Simulation summary

CoLuC₂ (space group Amm2) | revPBE | conventional cell volume: 93.44 Å³ | number of atoms in the cell: 8
Ba2TlTaO6 (space group Fm-3m) | DFT-PBEsol | conventional cell volume: 592.7 Å³ | number of atoms in the cell: 40
NbWMn6 (space group P4/nmm) | DFT-r2SCAN | conventional cell volume (Z = 2): 247.7 Å³
Na2SnTeO6 (space group P6322) | r2SCAN+rVV10 | conventional cell volume (20 atoms): 263.6 Å³
TaHfSeTe₃ (space group Pm) | rVV10 | conventional cell volume: 169.7 Å³ | number of atoms in the cell: 6
NbTa₂AsO₁₀ (space group Amm2) | MACE-MPA-0 (machine-learned potential) | conventional cell volume (Z = 2): 463.9 Å³ | volume per atom: 16.57 Å³
ZnPt₄MgSb (space group P4/mmm) | DFT-r2SCAN | conventional cell volume (7 atoms): 117.4 Å³ | volume per atom: 16.77 Å³
AlMg₂B₆ (space group Cmmm) | DFT-PBEsol | conventional cell volume (Z = 2): 163.4 Å³
PdNi₂Li₃O₆ (space group C2/m) | r2SCAN+U | conventional cell volume (24 atoms): 213.6 Å³
ZrTi₂Ba₃O₉ (space group Cmmm) | MACE-MPA-0 (machine-learned potential) | conventional cell volume (Z = 2): 416.1 Å³
Ra2TiTcO6 (space group Amm2) | r2SCAN+U | conventional cell volume: 272.2 Å³ | number of atoms in the cell: 20
MoTi₂Ta₂P₅ (space group P-6m2) | AM05 | conventional cell volume: 149.5 Å³ | number of formula units Z: 1
Hg2Sb4O5Br4 (space group P21/c) | DFT-r2SCAN | conventional cell volume: 1559 Å³ | number of atoms in the cell: 60
AgTi₂ (space group I4/mmm) | DFT-PBEsol | conventional cell volume (6 atoms): 99.28 Å³
K₂GeAs₂ (space group Ibam) | rev-vdW-DF2 | conventional cell volume: 612.4 Å³ | number of atoms in the cell: 20 | volume per atom: 30.62 Å³
calcium scandium oxide (space group Fd-3m) | MACE-MPA-0+D3(BJ) (machine-learned potential) | conventional cell volume (Z = 8): 748.0 Å³
AlGa₄InN₆ (space group P3) | DFT-r2SCAN | conventional cell volume: 142.2 Å³ | number of formula units Z: 1
BiLa₃S₆ (space group P2₁/m) | DFT-r2SCAN | conventional cell volume: 515.2 Å³ | number of atoms in the cell: 20
yttrium oxyselenide (space group P-3m1) | PET-OMat-S (machine-learned potential) | conventional cell volume (5 atoms): 87.51 Å³ | volume per atom: 17.50 Å³
GeSnS₂ (space group C2/m) | DFT-PBEsol | conventional cell volume (16 atoms): 343.1 Å³ | volume per atom: 21.44 Å³
C7H4NiO2S7 (space group C2/c) | rVV10 | conventional cell volume (Z = 4): 1250 Å³
Ga4CO4 (space group I-4) | DFT-HSE06 | conventional cell volume (Z = 2): 234.1 Å³
CsSnSb (space group P63mc) | r2SCAN+rVV10 | conventional cell volume (6 atoms): 244.3 Å³
In₃S₄ (space group Fd-3m) | r2SCAN+rVV10 | conventional cell volume: 1331 Å³ | number of atoms in the cell: 56